C₅H₁₁NO₂ (P2₁/c), at a pressure of 6 GPa by r2SCAN+D3(BJ) (remark: doubtful) → hole mass (harmonic mean over directions) 3.243 m_e